Crystal; Space group; Functional; Remark; Result
KMgSb; P4/nmm; DFT-PBEsol; -; "volume of the unit cell 187.8 Å³; number of atoms in the cell 6"
CdHgTl2Cl2; P-4m2; DFT-HSE06; -; "unit cell volume 189.3 Å³; number of formula units Z 1"
Mn2CoGe; P4/mmm; DFT-HSE06; doubtful: it relaxed to a cell whose proportions differ from the given one's by over 8%; "volume of the conventional unit cell (Z = 1) 59.65 Å³; volume per atom 14.91 Å³"
gold; Cmcm; PBEsol+SOC; -; "volume of the conventional unit cell 67.61 Å³; number of atoms in the cell 4; volume per atom 16.90 Å³"
MgPb3SeSTe2; Pm; DFT-r2SCAN; -; cell volume (8 atoms) 260.9 Å³
RbK2Cu3Sb2; R-3m; PET-MAD-S 1.6 (machine-learned potential); -; conventional cell volume (hexagonal axes, Z = 3) 693.3 Å³
K2Ni2PtO6; R3; DFT-r2SCAN; -; cell volume V (hexagonal axes, Z = 3) 429.0 Å³
Ni4InGe; P-6m2; PET-OMat-S (machine-learned potential); -; unit cell volume (6 atoms) 77.63 Å³
RuZn2; P4/mmm; DFT (LDA); -; unit cell volume (3 atoms) 48.72 Å³
Cd3ZnSe4; P-43m; PET-OMAD-S (machine-learned potential); -; "unit cell volume 212.8 Å³; number of formula units Z 1"
gallium antimonide; P4_2/mnm; PET-OMAD-S (machine-learned potential); -; "volume of the conventional unit cell 241.8 Å³; number of atoms in the cell 8; volume per atom 30.22 Å³"
Cd2Zn2SeTe3; Cm; DFT-PBEsol; -; "volume of the unit cell 469.9 Å³; number of formula units Z 2; volume per atom 29.37 Å³"
ZnInSbTe; R3m; DFT-PBEsol; -; volume of the conventional unit cell (hexagonal axes, 12 atoms) 377.8 Å³
Ba6PdP; C2/m; r2SCAN+rVV10; -; "volume of the conventional unit cell (Z = 2) 834.1 Å³; volume per atom 52.13 Å³"
LiBaCoH6; P312; DFT-r2SCAN; -; "conventional cell volume (Z = 1) 100.7 Å³; volume per atom 11.19 Å³"
LaY; P3m1; DFT-PBE; -; cell volume V (Z = 2) 139.0 Å³
Sn3C; P3m1; TPSS; doubtful; "unit-cell volume (Z = 1) 95.13 Å³; volume per atom 23.78 Å³"
tetragonal BaTiO3; P4mm; MS2; doubtful; "conventional cell volume 63.64 Å³; number of atoms in the cell 5"
HfSeTe; P-3m1; HSE06+D3(BJ); -; conventional cell volume (Z = 2) 155.3 Å³
TiCrC; P4/nmm; DFT-HSE06; -; "volume of the unit cell (Z = 2) 63.68 Å³; volume per atom 10.61 Å³"
Rb2MgO2; P42/mbc; DFT-HSE06; -; unit cell volume (Z = 4) 536.0 Å³
Sc5In; P-62m; DFT-PBEsol; -; unit-cell volume (6 atoms) 137.6 Å³
GaAl4PAs4; R3m; DFT-r2SCAN; -; "unit cell volume (hexagonal axes) 671.1 Å³; number of formula units Z 3"
Ti2NbC3; Pnma; DFT-r2SCAN; -; "unit cell volume 252.7 Å³; number of atoms in the cell 24"